Formula, Symmetry, Method, Result
InLaRh, P-62m, r²SCAN, "resistivity × MFP, worst axis 23.2 ×10⁻¹⁶ Ω m²"
Au3HfSc2, Cmmm, r²SCAN, "resistivity × MFP, worst axis 10.7 ×10⁻¹⁶ Ω m²"
Ni2ScSn, P6_3/mmc, r²SCAN, "resistivity × MFP, worst axis 40.5 ×10⁻¹⁶ Ω m²"
In2LaSr3, Pmc2_1, r²SCAN, "resistivity × MFP, worst axis 48.9 ×10⁻¹⁶ Ω m²; spin polarization of the current -7 %"
Y8P3NSe4, R-3m, r²SCAN, "resistivity × MFP, worst axis 41.6 ×10⁻¹⁶ Ω m²"
Sc2SiZn16, R3m, r²SCAN, "resistivity × MFP, worst axis 21.6 ×10⁻¹⁶ Ω m²"
Ir3Nb3Rh2, Immm, r²SCAN, "resistivity × MFP, worst axis 16.1 ×10⁻¹⁶ Ω m²"
CoCrSe3, Cmc2_1, r²SCAN, "resistivity × MFP, worst axis 53.2 ×10⁻¹⁶ Ω m²; spin polarization of the current 18 %"
AgSn2, I4/mcm, r²SCAN, "resistivity × MFP, worst axis 11.6 ×10⁻¹⁶ Ω m²"
BaPb, Cmcm, r²SCAN, "resistivity × MFP, worst axis 181 ×10⁻¹⁶ Ω m²"
BaMg6Tl2, P4/mmm, r²SCAN, "resistivity × MFP, worst axis 17.4 ×10⁻¹⁶ Ω m²"
BaIn5, P6/mmm, r²SCAN, "resistivity × MFP, worst axis 29.1 ×10⁻¹⁶ Ω m²"
La2PdPt, Amm2, r²SCAN, "resistivity × MFP, worst axis 17.2 ×10⁻¹⁶ Ω m²"
Ge3La2Pd4Pt, P-4m2, r²SCAN, "resistivity × MFP, worst axis 31.6 ×10⁻¹⁶ Ω m²"
Ti2Ni9Cu, P4/mmm, r²SCAN, "resistivity × MFP, worst axis 37.5 ×10⁻¹⁶ Ω m²; spin polarization of the current 3 %"
Sc2CSe, P63/mmc, r²SCAN, "resistivity × MFP, worst axis 250 ×10⁻¹⁶ Ω m²"